Simulation summary

EuMg$_5$As$_4$ [P$\bar{3}$m1, #164] was studied in r²SCAN, where its hull distance equals 19 meV/atom, its energy of cohesion equals 3.18 eV atom⁻¹, its DOS at E$_F$ equals 0.07 per eV per atom, its bare electronic specific heat coefficient γ equals 1.6 mJ/(mol K²) and its ρ equals 4.19 g/cm3. Within r2SCAN+U, MnHf(SO$_4$)$_3$ [R3c, #161] is found to have a 50 K vibrational entropy of 37 J/(mol K), a 100 K vibrational entropy of 107 J/(mol K), a 200 K vibrational entropy of 230 J/(mol K), a 298 K vibrational entropy of 328 J/(mol K), a 600 K vibrational entropy of 552 J/(mol K) and a 1000 K vibrational entropy of 746 J/(mol K). Within r²SCAN, Pd3PtTe [C2/m] is found to have a hull distance of 81 meV/atom, an energy of cohesion of 4.19 eV atom⁻¹, a DOS at E$_F$ of 0.57 per eV per atom, a bare electronic specific heat coefficient γ of 6.70 mJ/(mol K²), a ρ of 12.88 g/cm3 and a formation energy with SOC of -0.121 eV atom⁻¹. Within PBEsol+DMFT, NbPtAl$_2$ [Cmmm, #65] is found to have a Sommerfeld parameter γ of 4.712 mJ/(mol K²). La$_3$Pd$_2$Cu$_9$ [Immm, #71] was studied in r²SCAN, where its hull distance equals 59 meV/atom, its energy of cohesion equals 4.19 eV atom⁻¹, its DOS at E$_F$ equals 0.38 per eV per atom, its bare electronic specific heat coefficient γ equals 12.5 mJ/(mol K²) and its ρ equals 8.28 g/cm3. Within r2SCAN+rVV10, amorphous Ge37Te63 (remark: a learned potential made the glass) is found to have a vibrational entropy at 300 K of 5.63 k_B per atom and a zero-point energy of 20.3 meV/atom. In the lab, Fe (α, Im-3m) shows a Sommerfeld coefficient of 4.9 mJ/(mol K²). Within PBEsol+DMFT, Fe [Fm$\bar{3}$m, #225] (remark: doubtful: the result may owe much to the strain of another method's geometry) is found to have a Sommerfeld parameter γ of 7.201 mJ/(mol K²). Ca2Ir3PdGe4 [P-4m2] was studied in r²SCAN, where its hull distance equals 51 meV/atom, its energy of cohesion equals 5.20 eV atom⁻¹, its DOS at E$_F$ equals 0.57 per eV per atom, its bare electronic specific heat coefficient γ equals 13.5 mJ/(mol K²), its ρ equals 9.64 g/cm3 and its formation energy with SOC equals -0.673 eV atom⁻¹.